intermetallic V2Ni3Pt (Pmm2, No. 25); r2SCAN meta-GGA; maximum spin moment within an atomic sphere: 0.35 μB
potassium iron fluoride (K3FeF6) (Fm-3m, No. 225); r2SCAN+U; maximum spin moment within an atomic sphere: 4.09 μB